DFT results

crystal, space group, functional, result
C4H15B11Br6Ge, P-1, r2SCAN+rVV10, unit cell volume (Z = 2) 974.0 Å³
MgYZn4, F-43m, r2SCAN, unit cell volume 421.7 Å³; number of formula units Z 4
CsPPt4, P4/mmm, r2SCAN, unit cell volume (Z = 1) 133.5 Å³
As2CV2, R-3m, r2SCAN+rVV10, unit cell volume (hexagonal axes) 222.0 Å³; number of formula units Z 3
InZr3, Pm-3n, PET-OMAD-S (machine-learned potential), unit cell volume 173.0 Å³; number of atoms in the cell 8; volume per atom 21.63 Å³
cubic disilver oxide, -, PET-OMat-S (machine-learned potential), unit cell volume 111.4 Å³; number of atoms in the cell 6
BaHgTe2, I4/mcm, HSE06, unit cell volume 537.3 Å³; number of atoms in the cell 16; volume per atom 33.58 Å³
Pb3S2Te, I4/mmm, LDA, unit cell volume (Z = 2) 332.0 Å³
KO6ScZr2, P4/mmm, MACE-MPA-0 (machine-learned potential), unit cell volume 141.0 Å³; number of formula units Z 1; volume per atom 14.10 Å³
KNbNd2O6, P21/c, r2SCAN+rVV10, unit cell volume (Z = 2) 298.2 Å³; volume per atom 14.91 Å³
Co3Rh, P-6m2, PBEsol, unit cell volume 45.23 Å³; number of atoms in the cell 4
FeLiScSe3, P6322, r2SCAN+rVV10, unit cell volume (Z = 2) 231.8 Å³; volume per atom 19.32 Å³